DFT results

1. Nb4SiSb2 in I4/mcm: r2SCAN, for the best-conducting or the mean polarisation (remark: above a zero of ε1 at 0.83 eV that is too damped to count) energy of the first plasmon for the polarisation of highest conductivity or averaged over polarisations 20.31 eV
2. pyrite-type RhTe2: r2SCAN+rVV10, for the best-conducting or the mean polarisation (remark: above a zero of ε1 at 1.17 eV that is too damped to count) energy of the first plasmon for the polarisation of highest conductivity or averaged over polarisations 6.02 eV
3. ordered LaTe0.75S0.25 in R-3m: r2SCAN+rVV10, for the best-conducting or the mean polarisation (remark: above a zero of ε1 at 1.93 eV that is too damped to count) energy of the first plasmon for the polarisation of highest conductivity or averaged over polarisations 10.60 eV
4. CuC5O2N2H3Br in Pmc21: r2SCAN, for the best-conducting or the mean polarisation energy of the first plasmon for the polarisation of highest conductivity or averaged over polarisations 1.01 eV
5. half-Heusler MgCuSn: r2SCAN, for the best-conducting or the mean polarisation energy of the first plasmon for the polarisation of highest conductivity or averaged over polarisations 2.03 eV